First-principles data

orthorhombic Cr1 Mn1 Zr1 (space group Imma) by DFT (r2SCAN) → electric field gradient V_zz at Zr 0.21 ×10²¹ V/m², η_Q(Zr) 0.53, modulus of the zirconium nuclear quadrupole coupling e²Qq/h 0.880 MHz, highest-frequency Zr NQR line 0.252 MHz, electric field gradient V_zz at Cr -1.58 ×10²¹ V/m², η_Q(Cr) 0.12
SiSe (space group Cmc21) by r²SCAN+rVV10 → electric field gradient V_zz at Si -3.24 ×10²¹ V/m², η_Q(Si) 0.92, electric field gradient V_zz at Se -37.1 ×10²¹ V/m², η_Q(Se) 0.36
K3LiPa2Se6 (space group C2/m) by r²SCAN+rVV10 → electric field gradient V_zz at Li 0.022 ×10²¹ V/m², η_Q(Li) 0.21, modulus of the lithium nuclear quadrupole coupling e²Qq/h 0.022 MHz, highest-frequency Li NQR line 0.011 MHz
monoclinic Cl6 Hf1 K2 (space group P2_1/c) by r²SCAN+rVV10 → electric field gradient V_zz at K 0.62 ×10²¹ V/m², η_Q(K) 0.70, modulus of the potassium nuclear quadrupole coupling e²Qq/h 0.908 MHz, highest-frequency K NQR line 0.489 MHz, electric field gradient V_zz at Hf -1.57 ×10²¹ V/m², η_Q(Hf) 0.52